{"formula": "Fe6CoPt", "sg": "P4/mmm", "xc": "PET-OMat-S (machine-learned potential)", "volume of the unit cell (8 atoms) [Å³]": 98.75}